Ni6PdPt5 [Immm] / HSE06 hybrid DFT / calculated energy band gap 0.0 eV
(100) Zr3GeO surface [Cmcm], t_film = 7.0 Å / HSE06 hybrid DFT / DOS within ~0.2 eV of E_F 0.445 states/eV per atom
Ti4GeV2O15 [C2/c] / r²SCAN+U / bulk modulus K 186 GPa
Fr2NaCrCl6 [Fm-3m] / r²SCAN+U+rVV10 / molecular-field ordering temperature 1.9 K / paramagnetic Curie–Weiss temperature -5.6 K / bandwidth of the spin-wave dispersion 0.65 meV / maximum magnon velocity 0.51 km/s